DFT results

## monoclinic Pt$_3$RhW in C2/c
r2SCAN results
field gradient Vzz (W): 8.89 ×10²¹ V/m²
field gradient's asymmetry (W): 0.78
field gradient Vzz (Rh): -4.00 ×10²¹ V/m²
field gradient's asymmetry (Rh): 0.45

## tetragonal PtNi$_3$Ca$_2$Ge$_4$ in P$\bar{4}$m2
r2SCAN results
field gradient Vzz (Ca): 0.67 ×10²¹ V/m²
field gradient's asymmetry (Ca): 0.18
quadrupole coupling size (Ca): 0.665 MHz
highest NQR line (Ca): 0.142 MHz

## orthorhombic AlTiZr in Cmcm
r2SCAN results
field gradient Vzz (Zr): -5.48 ×10²¹ V/m²
field gradient's asymmetry (Zr): 0.31
quadrupole coupling size (Zr): 23.3 MHz
highest NQR line (Zr): 6.87 MHz
field gradient Vzz (Ti): 1.75 ×10²¹ V/m²
field gradient's asymmetry (Ti): 0.36

## orthorhombic SrGe$_5$ in Imma
r2SCAN results
field gradient Vzz (Sr): -3.66 ×10²¹ V/m²
field gradient's asymmetry (Sr): 0.06
quadrupole coupling size (Sr): 27.0 MHz
highest NQR line (Sr): 4.49 MHz

## tetragonal CuLaOS in P4/nmm
r2SCAN results
field gradient Vzz (La): 5.80 ×10²¹ V/m²
field gradient's asymmetry (La): 0.00
quadrupole coupling size (La): 28.9 MHz
highest NQR line (La): 6.20 MHz
field gradient Vzz (Cu): 0.89 ×10²¹ V/m²
field gradient's asymmetry (Cu): 0.00

## monoclinic Au$_4$La$_3$Ba in Pm
r2SCAN results
field gradient Vzz (Ba): 8.46 ×10²¹ V/m²
field gradient's asymmetry (Ba): 0.57
quadrupole coupling size (Ba): 48.3 MHz
highest NQR line (Ba): 25.4 MHz

## monoclinic NpGa$_2$TlBr$_6$ in P2$_1$/c
r2SCAN+U results
field gradient Vzz (Tl): 4.70 ×10²¹ V/m²
field gradient's asymmetry (Tl): 0.74
field gradient Vzz (Ga): 2.39 ×10²¹ V/m²
field gradient's asymmetry (Ga): 0.58
quadrupole coupling size (Ga): 9.87 MHz
highest NQR line (Ga): 5.21 MHz

## tetragonal GaPd$_4$Sr$_2$Ge$_3$ in P$\bar{4}$m2
r2SCAN results
field gradient Vzz (Sr): 1.13 ×10²¹ V/m²
field gradient's asymmetry (Sr): 0.33
quadrupole coupling size (Sr): 8.30 MHz
highest NQR line (Sr): 1.37 MHz
field gradient Vzz (Ga): -3.50 ×10²¹ V/m²
field gradient's asymmetry (Ga): 0.00

## monoclinic CaHgSiO$_4$·H$_2$O in Cc
r2SCAN results
field gradient Vzz (Ca): -1.88 ×10²¹ V/m²
field gradient's asymmetry (Ca): 0.97
quadrupole coupling size (Ca): 1.85 MHz
highest NQR line (Ca): 0.357 MHz
field gradient Vzz (Si): -2.13 ×10²¹ V/m²
field gradient's asymmetry (Si): 0.80

## La8RuGa2 in C2/m
r2SCAN results
field gradient Vzz (Ru): 8.84 ×10²¹ V/m²
field gradient's asymmetry (Ru): 0.31
quadrupole coupling size (Ru): 98.4 MHz
highest NQR line (Ru): 29.0 MHz
field gradient Vzz (Ga): -3.72 ×10²¹ V/m²
field gradient's asymmetry (Ga): 0.58

## L10 CdPd
r2SCAN results
field gradient Vzz (Pd): 4.12 ×10²¹ V/m²
field gradient's asymmetry (Pd): 0.00
quadrupole coupling size (Pd): 65.7 MHz
highest NQR line (Pd): 19.7 MHz
field gradient Vzz (Cd): -3.92 ×10²¹ V/m²
field gradient's asymmetry (Cd): 0.00

## orthorhombic MnLa$_2$N$_4$ in Pnma
r2SCAN results
field gradient Vzz (Mn): 2.46 ×10²¹ V/m²
field gradient's asymmetry (Mn): 0.17
quadrupole coupling size (Mn): 19.6 MHz
highest NQR line (Mn): 5.86 MHz

## monoclinic Sn$_3$In$_2$Sr in C2/c
r2SCAN results
field gradient Vzz (Sr): -1.47 ×10²¹ V/m²
field gradient's asymmetry (Sr): 0.04
quadrupole coupling size (Sr): 10.8 MHz
highest NQR line (Sr): 1.81 MHz
field gradient Vzz (In): 9.19 ×10²¹ V/m²
field gradient's asymmetry (In): 0.33

## monoclinic AgAc$_2$P$_2$O in C2/m
r2SCAN results
field gradient Vzz (Ag): 22.0 ×10²¹ V/m²
field gradient's asymmetry (Ag): 0.38
field gradient Vzz (O): 0.31 ×10²¹ V/m²
field gradient's asymmetry (O): 0.01
quadrupole coupling size (O): 0.189 MHz
highest NQR line (O): 0.057 MHz

## tetragonal Na$_2$FrPS$_4$ in I$\bar{4}$2m
r2SCAN+rVV10 results
field gradient Vzz (Fr): -7.96 ×10²¹ V/m²
field gradient's asymmetry (Fr): 0.00
field gradient Vzz (Na): 1.05 ×10²¹ V/m²
field gradient's asymmetry (Na): 0.00
quadrupole coupling size (Na): 2.64 MHz
highest NQR line (Na): 1.32 MHz

## rhombohedral CuSmO$_2$ in R$\bar{3}$m
r2SCAN results
field gradient Vzz (Cu): -9.18 ×10²¹ V/m²
field gradient's asymmetry (Cu): 0.00
quadrupole coupling size (Cu): 48.8 MHz
highest NQR line (Cu): 24.4 MHz
field gradient Vzz (O): 4.82 ×10²¹ V/m²
field gradient's asymmetry (O): 0.00

## Co2IrNb4Se12 in C2/m
r2SCAN+rVV10 results
field gradient Vzz (Co): -3.77 ×10²¹ V/m²
field gradient's asymmetry (Co): 0.75
quadrupole coupling size (Co): 38.3 MHz
highest NQR line (Co): 7.72 MHz

## tetragonal BiAcOSe$_2$ in P4/nmm
r2SCAN+rVV10 results
field gradient Vzz (Bi): -50.3 ×10²¹ V/m²
field gradient's asymmetry (Bi): 0.00
quadrupole coupling size (Bi): 513 MHz
highest NQR line (Bi): 85.5 MHz
field gradient Vzz (Ac): 23.9 ×10²¹ V/m²
field gradient's asymmetry (Ac): 0.00

## monoclinic Cd$_2$Rb$_2$PoO$_6$ in C2/m
r2SCAN results
field gradient Vzz (Po): 6.55 ×10²¹ V/m²
field gradient's asymmetry (Po): 0.52

## Ba2AgGa4Si3 in P-4m2
r2SCAN results
field gradient Vzz (Ba): -3.30 ×10²¹ V/m²
field gradient's asymmetry (Ba): 0.16
quadrupole coupling size (Ba): 18.8 MHz
highest NQR line (Ba): 9.46 MHz
field gradient Vzz (Ag): -6.87 ×10²¹ V/m²
field gradient's asymmetry (Ag): 0.00

## NaAg3Cl4 in I-42m
r2SCAN+rVV10 results
field gradient Vzz (Na): 1.08 ×10²¹ V/m²
field gradient's asymmetry (Na): 0.00
quadrupole coupling size (Na): 2.72 MHz
highest NQR line (Na): 1.36 MHz
field gradient Vzz (Cl): -6.98 ×10²¹ V/m²
field gradient's asymmetry (Cl): 0.70

## Rb2CdGaSb2 in Ibam
r2SCAN+rVV10 results
field gradient Vzz (Rb): 0.25 ×10²¹ V/m²
field gradient's asymmetry (Rb): 0.40
quadrupole coupling size (Rb): 0.818 MHz
highest NQR line (Rb): 0.420 MHz
field gradient Vzz (Cd): -1.49 ×10²¹ V/m²
field gradient's asymmetry (Cd): 0.63

## Gd2(C2O4)(HPO3)2·4H2O in P-1
r2SCAN results
field gradient Vzz (P): 2.41 ×10²¹ V/m²
field gradient's asymmetry (P): 0.84

## Li2ScInCl6 in R-3
r2SCAN+rVV10 results
field gradient Vzz (Cl): 4.29 ×10²¹ V/m²
field gradient's asymmetry (Cl): 0.28
quadrupole coupling size (Cl): 8.47 MHz
highest NQR line (Cl): 4.29 MHz